First-principles data

Zr8ON2 [C2/m] was studied in r2SCAN, where its E_above_hull equals 10 meV/atom, its cohesive energy equals 6.57 eV/atom, its DOS at the Fermi level equals 0.58 per eV per atom, its unenhanced Sommerfeld coefficient γ equals 15.1 mJ/(mol K²) and its ρ_calc equals 6.66 g/cm3.

Sc3CoBi [P21/m] was studied in r2SCAN, where its E_above_hull equals 78 meV/atom, its cohesive energy equals 4.25 eV/atom, its DOS at the Fermi level equals 0.64 per eV per atom, its unenhanced Sommerfeld coefficient γ equals 7.55 mJ/(mol K²), its ρ_calc equals 6.15 g/cm3 and its energy of formation including the spin-orbit interaction equals -0.421 eV/atom.

Within PBEsol+DMFT, VRuNiAu [Pmmm] is found to have an electronic specific heat coefficient of 12.564 mJ/(mol K²).

Within r2SCAN, Sc7Cu2Te2 [Imm2] is found to have an E_above_hull of 18 meV/atom, a cohesive energy of 4.28 eV/atom, a DOS at the Fermi level of 0.76 per eV per atom, an unenhanced Sommerfeld coefficient γ of 19.7 mJ/(mol K²), a ρ_calc of 4.76 g/cm3 and an energy of formation including the spin-orbit interaction of -0.590 eV/atom.